First-principles data

1. Rb3K2TlCl6 in C2/m: r2SCAN+rVV10 conventional cell volume (24 atoms) 790.8 Å³
2. indium monotelluride in P63/mmc: PBE+D3(BJ) conventional cell volume 283.4 Å³, number of formula units Z 4
3. BaGa2Se4 in I4/m: GGA-PBEsol conventional cell volume (14 atoms) 381.6 Å³
4. Mg2ZnO3 in Immm: r²SCAN conventional cell volume 112.9 Å³, number of formula units Z 2, volume per atom 9.410 Å³
5. CsAgCl2 in P3121: r2SCAN+rVV10 conventional cell volume (Z = 3) 414.6 Å³
6. NaCl-type ytterbium monoselenide: r²SCAN conventional cell volume (Z = 4) 197.5 Å³
7. GeSi3 in Fmm2: GGA-PBEsol conventional cell volume 356.3 Å³, number of formula units Z 4
8. Au6In2Ag in C2/m: HSE conventional cell volume (18 atoms) 334.1 Å³, volume per atom 18.56 Å³
9. NaBaHfNbO6 in F-43m: SevenNet-l3i5+D3(BJ) (machine-learned potential) conventional cell volume 548.2 Å³, number of atoms in the cell 40
10. Cs2BiBr6 in Fm-3m: r2SCAN+rVV10 conventional cell volume (36 atoms) 1286 Å³
11. Cr2Rh in Fd-3m: r²SCAN conventional cell volume (Z = 8) 291.1 Å³
12. Mg2Ni in C2/m: HSE conventional cell volume (Z = 2) 99.48 Å³
13. CaNi4Sn in F-43m: r²SCAN conventional cell volume (Z = 4) 339.6 Å³
14. C10H6Tl2F4N4 in C2/m: HSE06+D3 conventional cell volume (Z = 2) 681.0 Å³
15. CsBiZn2Br8 in R-3: r2SCAN+rVV10 conventional cell volume (hexagonal axes, Z = 3) 1159 Å³
16. Ti3NiBi in P21/m: r²SCAN conventional cell volume 179.8 Å³, number of atoms in the cell 10
17. Rb2LiAlP2 in Ibam: r2SCAN+rVV10 conventional cell volume (Z = 4) 585.8 Å³
18. Mo2Al in P63/mmc: r²SCAN conventional cell volume 91.47 Å³, number of formula units Z 2
19. La8Ag2Al in C2/m: r²SCAN conventional cell volume 704.3 Å³, number of atoms in the cell 22
20. NaVMoO6 in P21/m: r²SCAN conventional cell volume (18 atoms) 233.6 Å³
21. NiIn2 in I4/mcm: GGA-PBEsol conventional cell volume 216.8 Å³, number of atoms in the cell 12
22. Nb2W3S2 in I4/mmm: r2SCAN+rVV10 conventional cell volume 231.4 Å³, number of atoms in the cell 14
23. HfMoN in P4/nmm: r²SCAN conventional cell volume 78.84 Å³, number of atoms in the cell 6
24. LuAu2In in Fm-3m: GGA-PBE conventional cell volume 330.5 Å³, number of formula units Z 4, volume per atom 20.66 Å³
25. Ta7Cr in Cmmm: r²SCAN conventional cell volume (16 atoms) 276.2 Å³
26. B2 CoGa: LDA conventional cell volume 22.23 Å³, number of formula units Z 1
27. BaAu4Se3 in Cmcm: GGA-PBEsol conventional cell volume (32 atoms) 737.4 Å³
28. SZO in Cmcm: HSE conventional cell volume 553.2 Å³, number of atoms in the cell 40
29. ScZn2 in P-62m: r²SCAN conventional cell volume 152.8 Å³, number of atoms in the cell 9
30. NiAs-type zirconium monotelluride in P63/mmc: MACE-MPA-0 (machine-learned potential) conventional cell volume 96.03 Å³, number of formula units Z 2
31. CuInSn2O6 in R3: GGA-PBEsol conventional cell volume (hexagonal axes, 30 atoms) 370.5 Å³
32. KCu4S3 in P4/mmm: GGA-PBEsol conventional cell volume 133.6 Å³, number of atoms in the cell 8